DFT results

orthorhombic ZrCoGe (Pnma)
functional: r2SCAN+rVV10
volume of the conventional unit cell: 182.5 Å³
number of atoms in the cell: 12

cubic La4ON3 (Pm-3m)
functional: r²SCAN
conventional cell volume: 145.6 Å³
number of formula units Z: 1
volume per atom: 18.20 Å³

Li2PdC2 (P-3m1)
functional: GGA-PBE
cell volume V: 67.24 Å³
number of formula units Z: 1

triclinic BaCo4InO7 (P1)
functional: r2SCAN+U
conventional cell volume: 341.4 Å³
number of atoms in the cell: 26

tetragonal VCo4Ga3 (I4/mmm)
functional: r²SCAN
volume of the unit cell (Z = 2): 187.8 Å³

HgPt2Te2 (R-3m)
functional: r2SCAN+rVV10
unit cell volume (hexagonal axes, 15 atoms): 340.8 Å³

trigonal ordered Sc0.5Al0.5N (P-3m1)
functional: GGA-PBEsol
volume of the conventional unit cell (12 atoms): 116.9 Å³

cubic Y2AuZn (Fm-3m)
functional: r²SCAN
cell volume V: 366.1 Å³
number of atoms in the cell: 16

Cu3RhAl4 (Cmmm)
functional: BEEF-vdW
unit cell volume (16 atoms): 215.8 Å³

orthorhombic ZrNiBe2 (Cmcm)
functional: r²SCAN
cell volume: 197.8 Å³
number of atoms in the cell: 16

SnOF2 (C2/c)
functional: r2SCAN+rVV10
cell volume V: 210.2 Å³
number of atoms in the cell: 16

Rb2AgCuTe2 (P-6m2)
functional: mBEEF
unit cell volume (Z = 1): 200.9 Å³

cubic Sc2PdAg (Fm-3m)
functional: GGA-PBEsol
volume of the conventional unit cell: 293.6 Å³
number of formula units Z: 4
volume per atom: 18.35 Å³

tetragonal V3Al (P4/mmm)
functional: r²SCAN
unit cell volume: 55.00 Å³
number of formula units Z: 1

Ag7Cd (Fmmm)
functional: LDA
unit cell volume (32 atoms): 520.3 Å³
volume per atom: 16.26 Å³

AuCuSn2 (Pnnm)
functional: GGA-PBE
volume of the unit cell: 172.8 Å³
number of atoms in the cell: 8

CdS (P63/mmc)
functional: PET-MAD-S 1.6 (machine-learned potential)
unit cell volume (4 atoms): 81.98 Å³

trigonal Sc2O2Te (P-3m1)
functional: r²SCAN
unit cell volume (Z = 1): 79.41 Å³

orthorhombic Ca4O3 (Pmmm)
functional: r²SCAN
unit cell volume: 1333 Å³
number of formula units Z: 11

tetragonal SrCo2P2 (I4/mmm)
functional: GGA-PBEsol
cell volume V: 158.4 Å³
number of formula units Z: 2

L21 Co2HfAl
functional: r²SCAN
unit cell volume: 219.2 Å³
number of atoms in the cell: 16

rhombohedral Ti5V2C2N5 (R3m)
functional: PET-OMAD-S (machine-learned potential)
conventional cell volume (hexagonal axes, 42 atoms): 385.4 Å³

orthorhombic ordered Ga0.5Al0.5P0.5Sb0.5 (P2221)
functional: HSE06
unit cell volume: 196.1 Å³
number of atoms in the cell: 8

tetragonal TiPd3 (I4/mmm)
functional: r²SCAN
unit cell volume (Z = 2): 118.7 Å³
volume per atom: 14.84 Å³